Simulation summary

Formula	Space group	Theory	Result
Ta5Nb6Sb	Immm	r2SCAN	shortest Ta–Nb bond length 2.81 Å; shortest Nb–Sb bond length 2.93 Å
BaSr5S6	C2/m	r²SCAN+rVV10	shortest Sr–S bond length 2.97 Å; shortest Ba–S bond length 3.11 Å
NiFeO3	R3	r²SCAN+U	shortest Fe–O bond length 1.84 Å; shortest Ni–O bond length 1.98 Å
C12H12Cl2CuN2O10	P-1	r²SCAN+rVV10	shortest H–O bond length 0.97 Å; shortest H–C bond length 1.08 Å; shortest N–C bond length 1.32 Å; nearest-neighbour C–C distance 1.36 Å; shortest O–Cl bond length 1.44 Å; shortest N–Cu bond length 1.96 Å